Simulation summary

r²SCAN+rVV10 run on NbOICl2 (C2, no. 5) finished: mh* (∥ b) = 1.3 mₑ, valence-band hole effective mass at an angle of 19° to the reciprocal axis c* = 7.6 mₑ, valence-band hole effective mass at an angle of 19° to a = 9.4 mₑ
MACE-MPA-0+D3(BJ) (machine-learned potential) run on AlCdAsS (R3m, no. 160) finished: isotropic shear modulus μ (Hill approximation) = 19.47 GPa, E_VRH = 53.18 GPa, second-order elastic constant C11 = 97.64 GPa, second-order elastic constant C12 = 49.91 GPa, second-order elastic constant C13 = 46.19 GPa, second-order elastic constant C33 = 113.9 GPa
r²SCAN run on Zn2Cu15Ca2 (R-3m, no. 166) finished: NN Cu–Cu separation = 2.44 angstrom, NN Zn–Zn separation = 2.49 angstrom, shortest Ca–Cu bond length = 3.02 angstrom
r²SCAN+rVV10 run on amorphous Si59Al41 oxynitride with 59% N (remark: a learned potential made the glass) finished: harmonic phonon specific heat at 100 K = 0.193 kJ/(kg K), harmonic phonon specific heat at 150 K = 0.352 kJ/(kg K), harmonic phonon specific heat at 200 K = 0.498 kJ/(kg K), harmonic phonon specific heat at 250 K = 0.623 kJ/(kg K), harmonic phonon specific heat at 300 K = 0.727 kJ/(kg K), harmonic phonon specific heat at 400 K = 0.880 kJ/(kg K)
GGA-PBEsol run on Cu4Au (Immm, no. 71), (010) facet, t_film = 5.3 Å (remark: doubtful: the k-mesh, or the interpolation on it, may be too coarse) finished: work function φ = 4.71 eV
r²SCAN run on VCoNi2 (Amm2) (remark: metallic, and in good metals electrons carry most of the heat) finished: ratio of bulk modulus to shear modulus = 2.11, longitudinal sound velocity = 6.44 km/s, transverse acoustic velocity = 3.47 km/s, vm = 3.87 km/s, Debye characteristic temperature = 520 K, minimal lattice thermal conductivity (k_min) = 1.5 W/m-K
r²SCAN with HSE06 band edges run on Ca5SeS4 (C2/m), interstitial Ca (remark: further charges may be stable) finished: charge-state transition level (2+/1+) referenced to the VBM = 3.04 eV, charge-state transition level (2+/1+) under the CBM = 0.19 eV, charge-state transition level (1+/0) referenced to the VBM = 3.18 eV, charge-state transition level (1+/0) under the CBM = 0.05 eV
r²SCAN run on MoDyO4Cl (C2/m, no. 12) finished: vibrational contribution to the free energy at 50 K = 61 meV/atom, vibrational contribution to the free energy at 100 K = 59 meV/atom, vibrational contribution to the free energy at 200 K = 45 meV/atom, vibrational contribution to the free energy at 298 K = 23 meV/atom, vibrational contribution to the free energy at 600 K = -81 meV/atom, vibrational contribution to the free energy at 1000 K = -274 meV/atom